Computed values

compound & space group & system & theory & N(E) within ~0.2 eV of E$_F$ [states/eV per atom] \\
\hline
Ag$_5$Al$_3$ & C2/m & - & HSE06 & 0.199 \\
Pt$_2$CuAl$_5$ & Pm & in the Ni$_2$CuAl$_5$ lattice & HSE06 & 0.233 \\